Calculated properties

Formula & Space group & System & Theory & Average linear CTE (300–1200 K, MD with a universal MLIP) [ppm/°C] & α$_{max}$ − α$_{min}$ among the a, b and c axes (300 K to 1200 K, uMLIP-MD) [ppm/°C] \\
\hline
LuAuSn & F$\bar{4}$3m & temperature: 1200 & PET-MAD & 13.1 & 0.0 \\